| crystal | symmetry | method | remark | current spin polarization along the optimal direction [%] | max. AM spin splitting [eV] | avg. altermagnetic splitting ΔE_avg [eV] |
|---|---|---|---|---|---|---|
| Ni2PtGa | No. 123 | r2SCAN meta-GGA | not an altermagnet | 0.00 | 0.00 | 0.000 |